DFT results

Within WC, tetragonal TaPd (P4/mmm) is found to have a conventional cell volume (2 atoms) of 31.61 Å³.
Within r²SCAN, rhombohedral Ga6AsP5 (R3) is found to have a unit cell volume (hexagonal axes) of 742.3 Å³ and a number of formula units Z of 3.
Within r²SCAN, Al2AsSb (Pmn21) is found to have a unit-cell volume of 208.0 Å³ and a number of atoms in the cell of 8.
hexagonal Lu (P63/mmc) was studied in r²SCAN+SOC, where its unit cell volume (2 atoms) equals 58.28 Å³.
Within GFN1-xTB (tight binding), rhombohedral ordered Sn0.5Ge0.5 (R-3m) is found to have a conventional cell volume (hexagonal axes) of 343.8 Å³ and a number of atoms in the cell of 12.
TaNi2Al (Fm-3m) was studied in HISS, where its conventional cell volume equals 206.7 Å³ and its number of formula units Z equals 4.
Within PET-OMAD-S (machine-learned potential), rhombohedral Ga4N3P (R3m) is found to have a volume of the unit cell (hexagonal axes) of 317.5 Å³ and a number of atoms in the cell of 24.
Within GGA-PBE, wurtzite-stannite Cu2ZnSiS4 is found to have a cell volume of 294.6 Å³, a number of atoms in the cell of 16 and a volume per atom of 18.41 Å³.